Simulation summary

formula  symmetry  case  theory  remark  result
GaAsO3  No. 160  -  r2SCAN  -  electron density-of-states effective mass 0.38 m_0; effective density of states in the conduction band at 300 K 5.8e+18 per cm³; energy difference between the first and second conduction bands 2.05 eV; effective mass of holes 1.8 m_0; DOS effective mass m*_DOS (holes) 1.9 m_0; hole effective density of states (Nv) at 300 K 6.5e+19 per cm³
HfTaMo14  Cmmm  -  r2SCAN  -  colour parameter L* 81; a* (CIELAB colour) 1; colour coordinate b* 0.00; C* 1
RbLiBrCl  No. 63  -  r²SCAN+rVV10 shifted to the HSE06 gap  -  direct-transition absorption onset at α = 1 × 10⁴ cm⁻¹ 6.08 eV; calculated absorption onset relative to the band gap 0.10 eV; direct-transition absorption onset at α = 10 × 10⁴ cm⁻¹ 6.94 eV; direct absorption coefficient at 589 nm 0.00 per μm; ideal solar conversion efficiency of a 0.5 micron thick PV cell without phonon-assisted absorption 0.0 %
Cr2AsO6  P42/mnm  -  r²SCAN+U  -  volume dependence of the magnetic moment, ∂ln m/∂ln V 0.60; bulk modulus (K) 241 GPa
MgTi2VO6  R3  -  r²SCAN+U  -  mean Mg Bader volume 4.6 Å^3; mean Ti Bader volume 7.1 Å^3; mean V Bader volume 9.2 Å^3; mean O Bader volume 12.5 Å^3
NaAlSiO4  No. 82  -  SCAN+rVV10  -  calculated E_g (direct) 5.624 eV
BaWN3 (barium tungsten nitride)  No. 12  -  optB86b-vdW  doubtful: it includes the strain energy of another functional's geometry  formation energy per atom -0.77 eV/atom
FeTiTe3  P21/m  -  r²SCAN+rVV10  -  electric field gradient V_zz at Fe -3.18 ×10²¹ V/m²; asymmetry parameter η of the Fe EFG tensor 0.80; electric field gradient V_zz at Ti -2.92 ×10²¹ V/m²; asymmetry parameter η of the Ti EFG tensor 0.51; modulus of the titanium nuclear quadrupole coupling e²Qq/h 17.4 MHz; max. NQR freq. (Ti) 3.63 MHz
GeSiO4  Cmmm  +1% biaxial strain in the (001) plane  r2SCAN  -  V/N 8.7 Å3/atom
BaIn2O4 (barium indium oxide)  No. 11  -  r2SCAN  -  formation energy per atom -2.17 eV/atom
Ba3SeS2  No. 164  electrons  HSE06 with spin–orbit coupling  -  Seebeck coefficient S at T = 300 K and doping concentration 1e+18 cm⁻³ -498 μV/K; Seebeck coefficient S at T = 300 K and doping concentration 1e+19 cm⁻³ -302 μV/K; Seebeck coefficient S at T = 300 K and doping concentration 1e+20 cm⁻³ -126 μV/K; Seebeck coefficient S at T = 300 K and doping concentration 1e+21 cm⁻³ -33 μV/K
Sb2Se  No. 12  -  r²SCAN+rVV10  -  5s orbital population per Sb atom (occupied states) 1.8; occupied Sb 5s band centre relative to E_F -9.23 eV; 5p orbital population per Sb atom (occupied states) 3.0; occupied Sb 5p band centre relative to E_F -3.67 eV; 4p orbital population per Se atom (occupied states) 4.4; occupied Se 4p band centre relative to E_F -3.25 eV
K2PdU3O12 (potassium palladium uranium oxide)  No. 166  -  r2SCAN  -  formation energy per atom -2.60 eV/atom
Y3Sc2S7  C2/m  -  r2SCAN  -  Fermi-level DOS projected onto Y 4d orbitals (per eV per Y atom) 0.19; Fermi-level DOS projected onto Sc 3d orbitals (per eV per Sc atom) 0.32; Fermi-level DOS projected onto S 3p orbitals (per eV per S atom) 0.019
Mg2Al2Te2S3  P-3m1  -  r²SCAN+rVV10 and r²SCAN  -  electron polaron coupling constant α 1.01; electron polaron binding energy 39 meV; e⁻ polaron eff. mass 0.42 m_0; mean energy of the longitudinal polar phonons 38 meV
CaLa3As4 (calcium lanthanum arsenide)  No. 221  -  r²SCAN+rVV10  -  5d orbital population per La atom (occupied states) 2.0; 4f orbital population per La atom (occupied states) 0.2; occupied La 4f band centre relative to E_F -0.74 eV; 4s orbital population per As atom (occupied states) 1.6; occupied As 4s band centre relative to E_F -9.14 eV; 4p orbital population per As atom (occupied states) 4.0
Sr3Ca3GeS8  No. 166  -  PBEsol  -  elastic modulus C13 34.30 GPa; elastic modulus C33 93.07 GPa; elastic modulus C44 38.36 GPa; Hill-averaged Poisson ratio 0.244; v_L (polycrystal) 5.510 km s⁻¹; polycrystalline shear wave velocity 3.208 km s⁻¹
In2Ga5AlAs8 (indium gallium aluminum arsenide)  No. 156  -  r2SCAN  -  calculated E_g (direct) 0.350 eV
ZnSeO4·H2O  C2/c  -  r2SCAN  -  m_e* (15° from [100]) 0.46 m_0; electron m* (∥ b) 0.47 m_0; electron effective mass along a direction 15° from the reciprocal axis c* 0.53 m_0
Y2NiSb4 (yttrium nickel antimonide)  No. 115  -  r²SCAN+rVV10  -  (ρλ)_max (worst transport axis) 87.0 ×10⁻¹⁶ Ω m²
Ru3Pt3Ga intermetallic  No. 129  -  r2SCAN  the magnetic order is undecided  highest magnetic moment on any atom 1.33 μ_B; saturation magnetization 0.00 T; abs(P(E_F)) 0.00 %; magnetic energy difference ΔE = E_other − E_FM (lowest-energy other order) -1 meV per magnetic atom
ScZnGaAl intermetallic  No. 47  -  WC+SOC  -  electronic DOS in a window of about ±0.2 eV centered on the Fermi energy 0.306 states/eV per atom; mean magnitude of the group velocity on the Fermi surface 7.515 10⁵ m/s
Zr2Rh/Ge(110) stack  -  -  r2SCAN  -  interface energy per unit area -0.14 J m⁻²
ThAl4C4 (thorium aluminum carbide)  No. 87  -  HSE06  -  calculated electronic band gap 0.41 eV
YAgW2O8 (yttrium silver tungsten oxide)  No. 13  -  r2SCAN  -  valence-band separation E_v1 − E_v2 0.12 eV
Bi2SnTe4 (bismuth tin telluride)  No. 166  -  r²SCAN, of the electrons alone, at long wavelengths  -  birefringence Δn 0.888; RI 5.531
Ni3InSn2 intermetallic  No. 191  -  rSCAN  doubtful: it includes the strain energy of another functional's geometry  formation energy per atom -0.24 eV/atom
CSbO3  No. 166  -  LDA  -  V/N 12.1 Å3/atom
BiI3/MoS2 van der Waals heterostructure  -  -  HSE06 with r²SCAN's spin-orbit shift  -  calculated energy gap of MoS2 2.07 eV; calculated energy gap of BiI3 2.16 eV
Sc2Co5AlB2 (scandium cobalt aluminum boride)  No. 127  -  r2SCAN  -  magnetization M 0.02 Bohr magnetons per atom
BaTa2V2O11 (barium tantalum vanadium oxide)  No. 166  -  r2SCAN  -  elastic constant C11 185 GPa; elastic constant C12 83.9 GPa; elastic constant C13 55.7 GPa; elastic constant C33 121 GPa; elastic constant C44 40.1 GPa; elastic constant C14 12.1 GPa
ordered CaSe0.25S0.75  No. 13  -  r2SCAN  -  formation energy per atom -2.42 eV/atom